Calculated properties

With PET-MAD-S 1.6+D3(BJ) (machine-learned potential), we obtain for Zr<sub>3</sub>Si<sub>3</sub>N<sub>8</sub> (R-3m) a unit cell volume (hexagonal axes, 42 atoms) of 453.2 Å³. Calculations on HfIr<sub>7</sub> intermetallic (Fm-3m) with HSEsol yield a unit cell volume of 458.0 Å³ and a number of formula units Z of 4. With GGA-PBEsol, we obtain for ordered Ga<sub>0.25</sub>Al<sub>0.75</sub>N (P3m1) a unit cell volume (8 atoms) of 85.52 Å³. Calculations on the strontium protactinium hafnium nitride Sr<sub>2</sub>Pa<sub>3</sub>Hf<sub>5</sub>N<sub>10</sub> (C2/m) with r²SCAN yield a unit cell volume of 540.8 Å³, a number of atoms in the cell of 40 and a volume per atom of 13.52 Å³. Calculations on BaAuAg intermetallic (C2/m) with GGA-PBEsol yield a unit cell volume (Z = 4) of 329.7 Å³. With GGA-PBEsol, we obtain for the magnesium cadmium zinc selenide MgCdZnSe<sub>3</sub> (Cm) a unit cell volume (12 atoms) of 305.2 Å³. Calculations on Ir<sub>2</sub>Te<sub>3</sub>Se<sub>3</sub> (Fdd2) with r2SCAN+rVV10 yield a unit cell volume of 2944 Å³ and a number of formula units Z of 16. With GGA-PBEsol, we obtain for the lithium magnesium cobalt oxide Li<sub>9</sub>MgCo<sub>2</sub>O<sub>3</sub> (P-3m1) a unit cell volume of 179.2 Å³ and a number of formula units Z of 1. Calculations on the cadmium manganese oxide Cd<sub>2</sub>Mn<sub>3</sub>O<sub>8</sub> (C2/m) with r2SCAN+U yield a unit cell volume (26 atoms) of 293.3 Å³. Calculations on MoSbCl<sub>8</sub> (P2) with r2SCAN+U+rVV10 yield a unit cell volume of 256.5 Å³ and a number of formula units Z of 1. With r²SCAN, we obtain for BiScO3 (R3c) a unit cell volume (hexagonal axes, Z = 6) of 414.0 Å³ and a volume per atom of 13.80 Å³. Calculations on Sr<sub>2</sub>BC<sub>2</sub>N<sub>2</sub>(CN) (Cm) with HSE yield a unit cell volume of 305.5 Å³ and a number of atoms in the cell of 18. Calculations on Hg<sub>5</sub>S<sub>4</sub>Se (Cm) with GGA-PBEsol yield a unit cell volume of 523.7 Å³, a number of formula units Z of 2 and a volume per atom of 26.18 Å³. Calculations on BaSiF<sub>6</sub> (R-3m) with HSE yield a unit cell volume (hexagonal axes, 24 atoms) of 318.6 Å³. With r²SCAN, we obtain for the lanthanum copper indium germanide La<sub>2</sub>Cu<sub>4</sub>InGe<sub>3</sub> (P-4m2) a unit cell volume of 188.3 Å³, a number of formula units Z of 1 and a volume per atom of 18.83 Å³. With r²SCAN, we obtain for Na2ThP2 (P-3m1) a unit cell volume (Z = 1) of 123.0 Å³ and a volume per atom of 24.59 Å³. Calculations on hexagonal TbPdAl with r²SCAN yield a unit cell volume (9 atoms) of 178.4 Å³. Calculations on the potassium barium selenide K<sub>2</sub>Ba<sub>3</sub>Se<sub>6</sub> (Pmm2) with r2SCAN+rVV10 yield a unit cell volume of 376.6 Å³ and a number of atoms in the cell of 11. Calculations on the hafnium tungsten titanium oxide HfW<sub>2</sub>TiO<sub>8</sub> (Pm) with PET-OMat-S (machine-learned potential) (remark: doubtful: it relaxed to a cell whose proportions differ from the given one's by over 8%) yield a unit cell volume of 144.5 Å³, a number of formula units Z of 1 and a volume per atom of 12.04 Å³. With r²SCAN, we obtain for TmCu3Ni4O12 (#204) a unit cell volume (Z = 2) of 363.2 Å³. With PET-MAD-S 1.6+D3(BJ) (machine-learned potential), we obtain for Al<sub>2</sub>SeS (P6<sub>3</sub>mc) a unit cell volume of 186.4 Å³ and a number of formula units Z of 2. With DFT-LDA, we obtain for Ba6Bi3Se2 (I4/mmm) a unit cell volume of 949.6 Å³ and a number of atoms in the cell of 22. Calculations on RuRhAl<sub>2</sub> intermetallic (Fm-3m) with GGA-PBEsol yield a unit cell volume of 211.1 Å³ and a number of formula units Z of 4. Calculations on Cs<sub>3</sub>Si<sub>2</sub>O<sub>3</sub>(OH)<sub>5</sub> (Cm) with r²SCAN yield a unit cell volume of 564.8 Å³ and a number of atoms in the cell of 36.